| Crystal | Space group | Functional | K0 [GPa] |
|---|---|---|---|
| Ba₂CaTe₃ | P3̄m1, #164 | r²SCAN+rVV10 | 35 |